Q: What does r2SCAN+rVV10 give for AgHgI [#6]?
A: The electron effective mass along the b axis is 0.15 m_e, the conduction-band effective mass at 2° from the a axis is 0.34 m_e and the electron effective mass m_e* at 2° from the (001) normal is 0.59 m_e.

Q: What does r2SCAN+rVV10 give for C6H4Cl2CuN2S [#11]?
A: The electron effective mass at 5° from [101] is 31 m_e and the conduction-band effective mass at 20° from the a axis is 46 m_e.

Q: What does r2SCAN meta-GGA give for Ac2HgF8 [C2/m]?
A: The electron effective mass along the b axis is 0.76 m_e, the m_e* at 23° from c is 0.83 m_e and the electron effective mass at 23° from [101] is 1.1 m_e.

Q: What does r2SCAN meta-GGA give for Er2CuGe4O12 [#2]?
A: The electron effective mass at 14° from [1−10] is 4.5 m_e, the electron effective mass m_e* at 7° from the (001) normal is 11 m_e and the electron effective mass at 10° from [110] is 34 m_e.

Task: estimate the r2SCAN meta-GGA result for YAgHfS4 [#74].
Answer: effective electron mass in the a direction 0.34 m_e, electron effective mass along the b axis 0.36 m_e and electron m* (∥ c) 0.82 m_e

Q: What does r2SCAN meta-GGA give for Sr2MnS3 [#62]?
A: The electron effective mass along the b axis is 0.59 m_e, the effective electron mass in the a direction is 0.88 m_e and the electron m* (∥ c) is 1.1 m_e.

Task: estimate the r2SCAN meta-GGA result for Ca3ThPu2N6 [#12].
Answer: electron effective mass at 16° from [101] 4.1 m_e, electron effective mass along the b axis 4.8 m_e and electron effective mass at 26° from [10−1] 13 m_e

Q: What does r2SCAN meta-GGA give for Li2BiPaO6 [R-3]?
A: The m_n* parallel to the (001) plane is 2.9 m_e and the electron m* (∥ c) is 1.5 m_e.